Calculated properties

According to DFT-r2SCAN, V6PdSn (Pm-3) has a cell volume per atom of 14.8 Å^3/atom. According to DFT-r2SCAN, Ca3Pd8Ag (R3m) has a Drude plasma frequency of 3.56 eV, a Fermi-surface rms average of vF of 3.99 ×10⁵ m/s, a ρ0 × λ of 16.5 ×10⁻¹⁶ Ω m², a minimum plasma frequency of 3.21 eV, an ωp,max of 3.72 eV and a ρ0λ along the best axis of 15.5 ×10⁻¹⁶ Ω m². At the DFT-PBEsol level, Cl1 Cs1 F6 (R-3) shows an arithmetic mean of the Voigt and Reuss shear moduli of 4.98 GPa, an E_VRH of 12.85 GPa, an elastic constant C11 of 17.53 GPa, an elastic constant C12 of 5.17 GPa and an elastic constant C13 of 4.76 GPa. At the DFT-HSE06 level, Br1 Tl1 (Cmcm) shows an optical permittivity ε_opt of 5.24, a refractive index (RI) of 2.29, a Δn of 0.142, a reflectance in the transparent region below the gap of 0.154 and an αel of 9.14 Å³ per formula unit. Experiment gives Br1 Tl1 (Pm-3m) an electronic permittivity of 5.4 (table mostly at 300 K) and a refractive index of 2.37.